Within r2SCAN meta-GGA, LaMgIn2 (Cmcm) is found to have a magnitude of the Mg quadrupole coupling constant of 1.15 MHz, a highest pure quadrupole resonance frequency of magnesium of 0.310 MHz, an EFG Vzz (In) of 5.48 ×10²¹ V/m², a ηQ(In) of 0.43, a magnitude of the In quadrupole coupling constant of 102 MHz and a highest pure quadrupole resonance frequency of indium of 16.8 MHz. Within r2SCAN meta-GGA, Y5Ag4Ga (P4/mmm) is found to have an E_form of -0.39 eV atom⁻¹. The Cu_Ga–Se_As center in zinc-blende gallium(III) arsenide was studied in r2SCAN meta-GGA, where its minimum energy found with respect to the nearest pair for charge -1 and defect–defect distance 4.7 Å equals 0.36 eV. Within r2SCAN meta-GGA, UNpO5 (C2/c) is found to have an electron effective mass m* of 4.10 m_e. Within r2SCAN+U, maricite-type sodium iron phosphate is found to have an EFG Vzz (P) of -1.16 ×10²¹ V/m² and a ηQ(P) of 0.73. Within r2SCAN meta-GGA, Ba2Sc2O5 (C2/c) is found to have an EFG Vzz (Ba) of -13.4 ×10²¹ V/m², a ηQ(Ba) of 0.87, a magnitude of the Ba quadrupole coupling constant of 76.7 MHz, a highest pure quadrupole resonance frequency of barium of 42.9 MHz, an EFG Vzz (Sc) of -6.05 ×10²¹ V/m² and a ηQ(Sc) of 0.28. Within r2SCAN meta-GGA, Rb2Li2GeO4 (P-1) is found to have an effective electron mass at 18° to the c direction of 0.42 m_e, an effective electron mass at 24° to the a* axis of 0.44 m_e and an effective mass mn* for electrons 21° away from [1−10] of 0.47 m_e. Within r2SCAN meta-GGA, AgInS2 (R-3m) is found to have a Frohlich parameter (hole) of 1.3 and an electron Fröhlich coupling constant of 1.0. Tl3Sc3ZrTe8 (R-3m) was studied in r2SCAN+rVV10, where its mean Bader charge on thallium atoms equals 0.51 e, its mean Bader charge on scandium atoms equals 1.68 e, its mean Bader charge on zirconium atoms equals 1.84 e and its mean Bader charge on tellurium atoms equals -1.05 e. Within r2SCAN+rVV10 with HSE06 band edges, the WB(001)/LiAlGe(110) interface (remark: this method failed a lab check: a barrier's change between two metals on one substrate) is found to have a φBn of 0.17 eV and a φBp of 0.16 eV. LaIr2Ga2 (I4/mmm) was studied in SevenNet-l3i5 (machine-learned potential), where its isotropic shear modulus μ (Hill approximation) equals 30.01 GPa, its polycrystalline Young's modulus (Hill) equals 83.34 GPa, its stiffness matrix element C11 equals 168.2 GPa, its stiffness matrix element C12 equals 92.18 GPa, its stiffness matrix element C13 equals 107.8 GPa and its stiffness matrix element C33 equals 170.2 GPa. Within r2SCAN+rVV10, C14H19NO (Pc) is found to have a distance between the nearest hydrogen and oxygen atoms of 1.00 angstrom, a distance between the nearest hydrogen and nitrogen atoms of 1.02 angstrom, a distance between the nearest carbon and hydrogen atoms of 1.08 angstrom and a C–C nearest-neighbor distance of 1.33 angstrom. MnSn2F6 (C2/c) was studied in r2SCAN+U, where its VB effective density of states at 300 K equals 4.8e+19 cm⁻³, its energy offset ΔE to the next same-spin valence band equals 0.08 eV and its E_VBM − E_VBM(opposite spin) equals 0.10 eV. Cs3Ge2Br4Cl3 (Imm2) was studied in HSE06 hybrid DFT, where its theoretical Eg equals 1.75 eV. Within r2SCAN meta-GGA, Ca4Pd2Cu (Cm) is found to have a resistivity–mean free path product along the worst axis of 38.7 ×10⁻¹⁶ Ω m². Pb3Fe2O4Cl2 (I4/mmm) was studied in DFT (PBEsol), where its total magnetic moment per atom equals 0.59 μB/atom.